{"compound": "Mn2AuGe2", "space_group": "Pmma", "method": "r2SCAN", "electrons per atom (filled shells, Ge 4p)": 3.1, "band centre from the Fermi level (filled shells, Ge 4p) [eV]": -3.57}
{"compound": "Sc13Co2", "space_group": "P-1, no. 2", "method": "r2SCAN", "electrons outside the atoms per formula unit": 1.09}